Computed values

When ScCo2Sn in Fm-3m is calculated with r²SCAN, the net spin moment is 0.00 Bohr magnetons per atom. Measurements on it find a saturation moment per atom of 0.255 μB (at 4.2 or 5 K).
We ran r²SCAN on rhombohedral Er1 O8 Rb1 S2 in R32 (remark: 4f moments left out) and found that its net spin moment is 0.00 Bohr magnetons per atom.
When UPtSi in Cmcm is calculated with r²SCAN, the net spin moment is 0.00 Bohr magnetons per atom.
When tetragonal Ag1 Cl1 O4 Pb4 in P4/n is calculated with r²SCAN+rVV10, the net spin moment is 0.00 Bohr magnetons per atom.
When tetragonal Hf1 N1 Re1 in P4/nmm is calculated with r²SCAN, the net spin moment is 0.00 Bohr magnetons per atom.
When HgTiO3 in R3c is calculated with GGA-PBE, the net spin moment is 0.00 Bohr magnetons per atom.
We ran GGA-PBE on cubic Pt1 V7 in Pm3̄ and found that its net spin moment is 0.00 Bohr magnetons per atom.
We ran r²SCAN+rVV10 on LiNbO3-type LiOsO3 in R3c and found that its net spin moment is 0.00 Bohr magnetons per atom.
When orthorhombic Ba1 Ge1 O2 Te1 in Ima2 is calculated with r²SCAN+rVV10, the net spin moment is 0.00 Bohr magnetons per atom.
We ran GGA-PBEsol on hexagonal H1 Pt5 Th3 in P6̄2m and found that its net spin moment is 0.00 Bohr magnetons per atom.
We ran r²SCAN on orthorhombic Au2 Pd1 Ta1 in Pmmn and found that its net spin moment is 0.00 Bohr magnetons per atom.
When tetragonal Gd3 Mg1 in I4/mmm is calculated with GGA-PBE, the net spin moment is 0.00 Bohr magnetons per atom.
We ran r²SCAN+D3 on orthorhombic NaOH (caustic soda) in Amm2 and found that its net spin moment is 0.00 Bohr magnetons per atom.
We ran r²SCAN+U on monoclinic B1 Mn1 O3 in C2/c and found that its net spin moment is 0.80 Bohr magnetons per atom.
We ran HSE06 on tetragonal Ag2 Ba1 O4 in I4₁/a and found that its net spin moment is 0.00 Bohr magnetons per atom.
When trigonal C48 Hg1 Na6 in P3̄m1 is calculated with r²SCAN, the net spin moment is 0.00 Bohr magnetons per atom.
We ran r²SCAN on rhombohedral Al1 O2 Tl1 in R32 and found that its net spin moment is 0.00 Bohr magnetons per atom.
We ran r²SCAN+rVV10 on LiF·2H2O in P42/m and found that its net spin moment is 0.00 Bohr magnetons per atom.
When orthorhombic Ag1 Cs2 Nb1 Se4 in Fddd is calculated with r²SCAN+rVV10, the net spin moment is 0.00 Bohr magnetons per atom.
We ran GGA-PBE on monoclinic B5 Ir3 Na2 in C2 and found that its net spin moment is 0.00 Bohr magnetons per atom.
We ran r²SCAN+U on MnRuO3 in R-3 and found that its net spin moment is 0.60 Bohr magnetons per atom.
We ran r²SCAN+U+rVV10 on orthorhombic F8 Fe1 Ge1 in Pmn2₁ and found that its net spin moment is 0.00 Bohr magnetons per atom.
We ran r²SCAN on rhombohedral B1 Sc2 in R3̄m (remark: the magnetic order is undecided) and found that its net spin moment is 0.18 Bohr magnetons per atom.
We ran r²SCAN+rVV10 on tetragonal ReNCl₄ (rhenium nitride tetrachloride) in I4 and found that its net spin moment is 0.00 Bohr magnetons per atom.
We ran r²SCAN on tetragonal Mn2 Nd1 Si2 in I4/mmm (remark: 4f moments left out) and found that its net spin moment is 0.00 Bohr magnetons per atom. Experimentally, it has a saturation moment per atom of 1.03 μB (ThCr2Si2 type, powder, 4.2 K, at 20 kOe, Faraday method).
We ran GGA-PBE on cubic Ir4 Na3 Si4 in I4̄3m and found that its net spin moment is 0.00 Bohr magnetons per atom.
When hexagonal B4 Mo1 Sc1 in P6/mmm is calculated with r²SCAN, the net spin moment is 0.00 Bohr magnetons per atom.
When LaSF in P4/nmm is calculated with r²SCAN, the net spin moment is 0.00 Bohr magnetons per atom.
We ran vdW-DF3-opt2 on orthorhombic Mo1 Nb1 S8 W2 in Pmm2 and found that its net spin moment is 0.00 Bohr magnetons per atom.
We ran r²SCAN on LaNiGeN in P4/nmm (remark: the magnetic order is undecided) and found that its net spin moment is 0.00 Bohr magnetons per atom.
We ran r²SCAN on rhombohedral As4 K1 Th3 in R3̄m and found that its net spin moment is 0.00 Bohr magnetons per atom.
We ran r²SCAN on trigonal Ir1 Ni1 in P3̄m1 (remark: doubtful) and found that its net spin moment is 0.44 Bohr magnetons per atom.